Calculated properties

With r2SCAN, we obtain for SnAgZr (space group Pnma, orthorhombic) an E_hull of 90 meV/atom, a cohesive energy of 4.25 eV/atom, a D(EF) of 0.38 per eV per atom, a γ_bare of 2.70 mJ/(mol K²), a theoretical density of 8.47 g cm⁻³ and a heat of formation with spin-orbit effects included of -0.308 eV/atom.
Calculations on PbIrGd2 (space group P4/mmm, tetragonal) with r2SCAN yield an E_hull of 59 meV/atom, a cohesive energy of 5.20 eV/atom, a D(EF) of 0.47 per eV per atom, a γ_bare of 4.40 mJ/(mol K²), a theoretical density of 12.06 g cm⁻³ and a heat of formation with spin-orbit effects included of -0.705 eV/atom.
Calculations on Sn3RuNb12 (space group Pmmm, orthorhombic) with r2SCAN yield an E_hull of 4 meV/atom, a cohesive energy of 6.06 eV/atom, a D(EF) of 0.78 per eV per atom, a γ_bare of 29.6 mJ/(mol K²), a theoretical density of 8.96 g cm⁻³ and a heat of formation with spin-orbit effects included of -0.229 eV/atom.
Calculations on Cu4Pd8La (space group I4/mmm, tetragonal) with r2SCAN yield an E_hull of 0.0 meV/atom, a cohesive energy of 4.37 eV/atom, a D(EF) of 0.37 per eV per atom, a γ_bare of 11.3 mJ/(mol K²) and a theoretical density of 10.44 g cm⁻³.
With r2SCAN, we obtain for RuPd2O6 (space group P42/mnm, tetragonal) an E_hull of 7 meV/atom, a cohesive energy of 4.21 eV/atom, a D(EF) of 0.43 per eV per atom, a γ_bare of 9.18 mJ/(mol K²) and a theoretical density of 7.08 g cm⁻³.
Calculations on Ga2Co3Ti (space group P-3m1, trigonal) with r2SCAN yield an E_hull of 8 meV/atom, a cohesive energy of 4.48 eV/atom, a D(EF) of 0.25 per eV per atom, a γ_bare of 3.60 mJ/(mol K²) and a theoretical density of 8.33 g cm⁻³.
With r2SCAN, we obtain for ZnAg2Ca6 (space group Fmmm, orthorhombic) an E_hull of 28 meV/atom, a cohesive energy of 2.38 eV/atom, a D(EF) of 0.83 per eV per atom, a γ_bare of 17.55 mJ/(mol K²) and a theoretical density of 3.14 g cm⁻³.
Calculations on CuNiNb6 (space group I4/mmm, tetragonal) with r2SCAN yield an E_hull of 95 meV/atom, a cohesive energy of 5.86 eV/atom, a D(EF) of 0.99 per eV per atom, a γ_bare of 18.72 mJ/(mol K²) and a theoretical density of 8.64 g cm⁻³.
With r2SCAN, we obtain for Sn2Zn4Ca3 (space group C2/m, monoclinic) an E_hull of 27 meV/atom, a cohesive energy of 2.56 eV/atom, a D(EF) of 0.30 per eV per atom, a γ_bare of 6.39 mJ/(mol K²), a theoretical density of 4.93 g cm⁻³ and a heat of formation with spin-orbit effects included of -0.484 eV/atom.
Calculations on OsTmB2 (space group Pnma, orthorhombic) with r2SCAN (remark: 4f levels left out) yield an E_hull of 0.0 meV/atom, a D(EF) of 0.35 per eV per atom, a γ_bare of 3.28 mJ/(mol K²), a theoretical density of 13.11 g cm⁻³ and a heat of formation with spin-orbit effects included of -0.699 eV/atom.
With r2SCAN, we obtain for Ga3Ni4Ge (space group R3, rhombohedral) an E_hull of 12 meV/atom, a cohesive energy of 4.23 eV/atom, a D(EF) of 0.24 per eV per atom, a γ_bare of 4.56 mJ/(mol K²) and a theoretical density of 8.73 g cm⁻³.
Calculations on PtFe3 (space group Pm-3n, cubic) with r2SCAN yield an E_hull of 0.0 meV/atom, a cohesive energy of 5.13 eV/atom, a D(EF) of 0.51 per eV per atom, a γ_bare of 4.84 mJ/(mol K²), a theoretical density of 11.42 g cm⁻³ and a heat of formation with spin-orbit effects included of -0.206 eV/atom.
With r2SCAN, we obtain for Pt3SrGe (space group I4mm, tetragonal) an E_hull of 14 meV/atom, a cohesive energy of 5.35 eV/atom, a D(EF) of 0.27 per eV per atom, a γ_bare of 3.15 mJ/(mol K²), a theoretical density of 12.83 g cm⁻³ and a heat of formation with spin-orbit effects included of -0.771 eV/atom.
With r2SCAN, we obtain for InNi2Sc2 (space group Cmmm, orthorhombic) an E_hull of 6 meV/atom, a cohesive energy of 4.49 eV/atom, a D(EF) of 0.58 per eV per atom, a γ_bare of 6.80 mJ/(mol K²) and a theoretical density of 6.16 g cm⁻³.
Calculations on BiIn3Pt4Ba2 (space group P-4m2, tetragonal) with r2SCAN yield an E_hull of 36 meV/atom, a cohesive energy of 4.40 eV/atom, a D(EF) of 0.36 per eV per atom, a γ_bare of 8.6 mJ/(mol K²), a theoretical density of 10.69 g cm⁻³ and a heat of formation with spin-orbit effects included of -0.721 eV/atom.
With r2SCAN, we obtain for Ni2Mg3La3 (space group C2/m, monoclinic) an E_hull of 22 meV/atom, a cohesive energy of 3.47 eV/atom, a D(EF) of 0.72 per eV per atom, a γ_bare of 13.52 mJ/(mol K²) and a theoretical density of 4.99 g cm⁻³.
With r2SCAN, we obtain for CuSc2SeS3 (space group R-3m) an E_hull of 86 meV/atom, a cohesive energy of 4.88 eV/atom, a D(EF) of 0.43 per eV per atom, a γ_bare of 7.00 mJ/(mol K²) and a theoretical density of 3.77 g cm⁻³.
With r2SCAN, we obtain for NiMo3 (space group Cmmm, orthorhombic) an E_hull of 86 meV/atom, a cohesive energy of 5.32 eV/atom, a D(EF) of 0.84 per eV per atom, a γ_bare of 7.92 mJ/(mol K²) and a theoretical density of 10.02 g cm⁻³.
Calculations on HfNiAl5 (space group P4/mmm) with r2SCAN yield an E_hull of 27 meV/atom, a cohesive energy of 4.59 eV/atom, a D(EF) of 0.33 per eV per atom, a γ_bare of 5.53 mJ/(mol K²), a theoretical density of 5.55 g cm⁻³ and a heat of formation with spin-orbit effects included of -0.454 eV/atom.
With r2SCAN, we obtain for NiP (space group Cmc21, orthorhombic) an E_hull of 45 meV/atom, a cohesive energy of 4.46 eV/atom, a D(EF) of 0.37 per eV per atom, a γ_bare of 1.76 mJ/(mol K²) and a theoretical density of 6.08 g cm⁻³.
Calculations on MnSbTe (space group P3m1, trigonal) with r²SCAN+rVV10 yield an E_hull of 198 meV/atom, a cohesive energy of 3.10 eV/atom, a D(EF) of 0.42 per eV per atom, a γ_bare of 3.00 mJ/(mol K²), a theoretical density of 6.72 g cm⁻³ and a heat of formation with spin-orbit effects included of -0.182 eV/atom.
Calculations on NiMoP (space group P-62m, hexagonal) with r2SCAN yield an E_hull of 0.0 meV/atom, a cohesive energy of 5.14 eV/atom, a D(EF) of 0.79 per eV per atom, a γ_bare of 5.58 mJ/(mol K²) and a theoretical density of 8.47 g cm⁻³. As measured, NiMoP (P-62m) has a density of 8.26 g/cm³ (ordered Fe2P (C22) type, measured density).
Calculations on Ru2NiNb3 (space group Cmmm, orthorhombic) with r2SCAN yield an E_hull of 83 meV/atom, a cohesive energy of 6.30 eV/atom, a D(EF) of 0.50 per eV per atom, a γ_bare of 7.08 mJ/(mol K²) and a theoretical density of 9.76 g cm⁻³.
Calculations on Tl2YBa (space group P4/mmm, tetragonal) with r2SCAN yield an E_hull of 17 meV/atom, a cohesive energy of 3.08 eV/atom, a D(EF) of 0.62 per eV per atom, a γ_bare of 5.84 mJ/(mol K²), a theoretical density of 8.18 g cm⁻³ and a heat of formation with spin-orbit effects included of -0.555 eV/atom.
Calculations on Ni4SrP3 (space group P4/mmm, tetragonal) with r2SCAN yield an E_hull of 38 meV/atom, a cohesive energy of 4.55 eV/atom, a D(EF) of 0.60 per eV per atom, a γ_bare of 11.28 mJ/(mol K²) and a theoretical density of 5.76 g cm⁻³.
Calculations on Ga4RhSc5 (space group P4/mmm, tetragonal) with r2SCAN yield an E_hull of 36 meV/atom, a cohesive energy of 4.42 eV/atom, a D(EF) of 0.46 per eV per atom, a γ_bare of 10.9 mJ/(mol K²) and a theoretical density of 5.52 g cm⁻³.
Calculations on Sc6Si2SeS3 (space group C2/m) with r2SCAN yield an E_hull of 32 meV/atom, a cohesive energy of 5.38 eV/atom, a D(EF) of 0.30 per eV per atom, a γ_bare of 8.5 mJ/(mol K²) and a theoretical density of 3.62 g cm⁻³.
With r2SCAN, we obtain for Cr4Ti2Ge3C3 (space group C2/c, monoclinic) an E_hull of 4 meV/atom, a cohesive energy of 5.16 eV/atom, a D(EF) of 0.57 per eV per atom, a γ_bare of 16.2 mJ/(mol K²) and a theoretical density of 6.42 g cm⁻³.
Calculations on Mg2ZrCo (space group P4mm) with r2SCAN yield an E_hull of 105 meV/atom, a cohesive energy of 3.51 eV/atom, a D(EF) of 0.46 per eV per atom, a γ_bare of 4.28 mJ/(mol K²) and a theoretical density of 4.29 g cm⁻³.
Calculations on SrCa6Sn3N2 (space group Cmmm) with r2SCAN yield an E_hull of 13 meV/atom, a cohesive energy of 3.72 eV/atom, a D(EF) of 0.12 per eV per atom, a γ_bare of 3.5 mJ/(mol K²), a theoretical density of 3.98 g cm⁻³ and a heat of formation with spin-orbit effects included of -0.920 eV/atom.
With r2SCAN, we obtain for MnFeIrAl (space group F-43m) an E_hull of 87 meV/atom, a cohesive energy of 5.10 eV/atom, a D(EF) of 0.43 per eV per atom, a γ_bare of 4.08 mJ/(mol K²), a theoretical density of 10.4 g cm⁻³ and a heat of formation with spin-orbit effects included of -0.444 eV/atom.
Calculations on Ga10NiLa2 (space group I4/mmm, tetragonal) with r2SCAN yield an E_hull of 0.0 meV/atom, a cohesive energy of 3.69 eV/atom, a D(EF) of 0.23 per eV per atom, a γ_bare of 7.0 mJ/(mol K²) and a theoretical density of 6.98 g cm⁻³.